Computed values

formula; space group; theory; incompressibility [GPa]; measured
rhombohedral NbTiC2; #166; r²SCAN; 287; -
monoclinic AuCuCa3; #12; r²SCAN; 34; -
tetragonal Sn2AuLa; #129; r²SCAN; 60; -
rhombohedral AlPdCaGe; #160; GGA-PBEsol; 69; -
triclinic C8H12CdCl2N6O6; #2; r²SCAN+rVV10; 19; -
tetragonal ZrYSi; #129; r²SCAN; 88; -
Pd5Cu3; P4/mmm; GGA-PBEsol; 191; -
monoclinic Fe2TeSeS2; #6; PET-OMat-S (machine-learned potential); 119; -
tetragonal Pd4V2ScSb4; #121; r²SCAN; 100; -
hexagonal MnTi6Te2; #189; r²SCAN; 114; -
monoclinic Mn6O5F7; #5; r²SCAN+U; 132; -
cubic Sn5Zn3Ge2P6; #217; r²SCAN; 67; -
half-Heusler BiPdEr; -; OFR2; 94; -
Sc2WRu3; P-3m1; r²SCAN; 209; -
rhombohedral Zr2C; #166; r²SCAN; 123; -
tetragonal InZn2SrGe; #107; r²SCAN; 56; -
Ti2Ni2GeSb; I-42d; r²SCAN; 148; -
hexagonal Sn3GaZr5; #193; r²SCAN; 115; -
tetragonal SnBeAg2Te4; #82; r²SCAN; 46; -
hexagonal In5NiLa3; #189; r²SCAN; 60; -
orthorhombic Al3Au2IrTiHf2; #38; r²SCAN; 158; -
tetragonal GaRhMg; #107; r²SCAN; 101; -
CuCd2GaS4; I-42m; r²SCAN; 70; -
trigonal ZrLiSe2; #164; r²SCAN; 56; -
Y3AuZn2; P4/mmm; MACE-MPA-0 (machine-learned potential); 65; -
tetragonal Co4CaB4; #86; r²SCAN; 207; -
Td-IrNbTe4; -; r²SCAN+rVV10; 40; -
rhombohedral La8O5N3; #166; r²SCAN; 132; -
monoclinic VNdO3; #11; r²SCAN+U; 186; -
BN; F-43m; LDA; 403; bulk modulus = 369 GPa (cubic)
monoclinic Na6(PO4)2·H2O; #15; r²SCAN; 53; -
monoclinic Cu3LaP2; #12; r²SCAN; 89; -